{"compound": "Zn3CoN", "space_group": "P4/mmm", "system": "ε_[001] = -1%, uniaxial", "method": "DFT-PBEsol", "frequency of the lowest Γ-point optical mode (negative values denote imaginary frequencies) [1/cm]": -157.0}
{"compound": "barium tetragermanate-type BaSi4O9", "space_group": "P321", "system": "P-for-Si substitution (P_Si), Wyckoff site 6g, x = 0.15, y = 0.66, z = 0.41", "method": "hybrid DFT (HSE06)", "transition level (+1/-1) above E_v [eV]": 5.00, "transition level (+1/-1) below E_c [eV]": 1.45}
{"compound": "beta-YF3-type SmF3", "system": "free holes", "method": "r²SCAN + SOC", "remark": "The holes are so heavy that they may hop rather than move in bands, which the calculation assumes", "Seebeck coefficient S at T = 300 K and doping concentration 1e+18 cm⁻³ [μV K⁻¹]": 838, "Seebeck coefficient S at T = 300 K and doping concentration 1e+19 cm⁻³ [μV K⁻¹]": 639, "Seebeck coefficient S at T = 300 K and doping concentration 1e+20 cm⁻³ [μV K⁻¹]": 441, "Seebeck coefficient S at T = 300 K and doping concentration 1e+21 cm⁻³ [μV K⁻¹]": 244}
{"compound": "ScV2Ru3", "space_group": "P4/mmm", "method": "DFT (r2SCAN)", "mean imaginary part of the interband dielectric function from 800 to 2500 nm": 38}